r2SCAN run on Ca2MgNpN4 [No. 139] finished: energy above the hull (EAH) = 46 meV/atom, cohesion energy = 4.99 eV atom⁻¹, density = 5.98 g/cm³, formation energy per atom including spin-orbit coupling = -1.337 eV atom⁻¹
r²SCAN+rVV10 run on Bi5Nb3O15 [No. 30] finished: energy above the hull (EAH) = 14 meV/atom, cohesion energy = 5.42 eV atom⁻¹, density = 8.03 g/cm³, formation energy per atom including spin-orbit coupling = -2.029 eV atom⁻¹
r²SCAN+U run on Ca2AlWO6 [No. 14] finished: number of electrons in occupied 3p states per Al atom = 0.7, occupied Al 3p band center relative to the valence band maximum = -6.29 eV, number of electrons in occupied 5d states per W atom = 3.3, occupied W 5d band center relative to the valence band maximum = -5.58 eV, number of electrons in occupied 2p states per O atom = 5.1, occupied O 2p band center relative to the valence band maximum = -4.52 eV
r2SCAN run on tetragonal Nd2MoO6 [No. 142] finished: electron polaron coupling constant α = 6.42, hole Fröhlich coupling constant = 5.15, hole polaron binding energy = 301 meV, effective LO phonon energy ħω_LO = 54 meV
r2SCAN run on Ba2AmTaO6 [R-3] finished: effective density of states in the valence band at 300 K = 4.4e+20 cm^-3, splitting between the top valence band and the next same-spin band = 0.00 eV, splitting between the highest spin-up and highest spin-down valence states = 2.47 eV
r2SCAN run on NiGe2 [No. 225] finished: relative increase in electrical resistivity with temperature at 300 K = 0.36 % per K, specific electrical resistance at 77 K = 1.9 μΩ cm, lowest 8 nm nanowire resistivity among the three axes at 300 K = 19 μΩ cm, current-weighted average electron MFP ⟨ℓ⟩ at 300 K = 9.6 nm, Drude lifetime τD at T = 300 K = 9.9 fs, electronic thermal conductivity LσT at 300 K (Wiedemann–Franz) = 64 W/mK
r2SCAN run on Ba4Zn2Al3 [No. 12] finished: electric field gradient Vzz at Zn = -3.63 ×10²¹ V/m², Zn quadrupolar coupling magnitude = 10.7 MHz, highest nuclear quadrupole resonance frequency of zinc = 3.16 MHz
HSE06 run on YAgTe2 [No. 113], tellurium-site iodine finished: ε(+/0) − Ev = 1.43 eV, Ec − ε(+/0) = 0.02 eV